First-principles data

| compound | symmetry | theory | DOS at EF [per eV per atom] |
|---|---|---|---|
| hafnium selenide Hf2Se3 | Cc, #9 | r²SCAN | 0.44 |
| NpAsS | P21/m | r²SCAN | 0.11 |
| magnesium copper germanide Mg3Cu8Ge | R3m, #160 | r²SCAN | 0.36 |
| Mg4CuGa5 intermetallic | I4, #79 | r²SCAN | 0.26 |
| LaAu2Sn2 | I4/mmm | r²SCAN | 0.31 |
| B2 VRu | - | r²SCAN | 0.97 |
| Sc2RhCu intermetallic | Fm-3m, #225 | r²SCAN | 0.60 |
| V2NiPd8 intermetallic | C2/m, #12 | r²SCAN | 0.67 |
| TiCoNi | P-3m1 | r²SCAN | 0.62 |
| Sr2AuAl7 intermetallic | P4mm, #99 | r²SCAN | 0.26 |
| LaMg16Al12 intermetallic | R3m, #160 | r²SCAN | 0.30 |
| La3CuGa | P21/m | r²SCAN | 0.80 |
| MoSi2-type FeAl2 | I4/mmm, #139 | r²SCAN | 0.007 |
| samarium cobalt silicide SmCoSi3 | I4mm, #107 | r²SCAN | 0.32 |
| fcc Ni | - | r²SCAN | 1.18 |
| TiPS | Immm, #71 | r²SCAN | 0.13 |